## orthorhombic K2SnO2 [P2_12_12_1]
r2SCAN results
highest thickness-shear piezoelectric coupling K²: 0.7 %
largest effective transverse piezoelectric coefficient of a clamped film: 0.10 C m⁻²
maximum piezoelectric energy-harvesting figure of merit (FOM): 0.13 GPa

## Ca2ZnZrS5 [Cmc21]
r2SCAN results
highest thickness-shear piezoelectric coupling K²: 0.8 %
largest effective transverse piezoelectric coefficient of a clamped film: 0.22 C m⁻²
maximum piezoelectric energy-harvesting figure of merit (FOM): 0.26 GPa

## tetragonal Cu2ZnSnS4 (copper zinc tin sulfide) [I-42m]
r2SCAN results
highest thickness-shear piezoelectric coupling K²: 0.9 %
largest effective transverse piezoelectric coefficient of a clamped film: 0.21 C m⁻²
maximum piezoelectric energy-harvesting figure of merit (FOM): 0.4 GPa

## orthorhombic NO3Br (bromine mononitrate) [P2_12_12_1]
r2SCAN+rVV10 and r2SCAN results
highest thickness-shear piezoelectric coupling K²: 1.0 %
largest effective transverse piezoelectric coefficient of a clamped film: 0.23 C m⁻²
maximum piezoelectric energy-harvesting figure of merit (FOM): 0.18 GPa

## Lu2Ti2O7 [P21]
r2SCAN results
highest thickness-shear piezoelectric coupling K²: 0.8 %
largest effective transverse piezoelectric coefficient of a clamped film: 0.47 C m⁻²
maximum piezoelectric energy-harvesting figure of merit (FOM): 0.81 GPa

## minyulite (KAl2(PO4)2(OH)·4H2O)
r2SCAN+rVV10 and r2SCAN results
highest thickness-shear piezoelectric coupling K²: 21.9 %
largest effective transverse piezoelectric coefficient of a clamped film: 0.56 C m⁻²
maximum piezoelectric energy-harvesting figure of merit (FOM): 4.7 GPa

## triclinic AgZn3GaS5 [P1]
r2SCAN results
highest thickness-shear piezoelectric coupling K²: 0.9 %
largest effective transverse piezoelectric coefficient of a clamped film: 0.22 C m⁻²
maximum piezoelectric energy-harvesting figure of merit (FOM): 0.6 GPa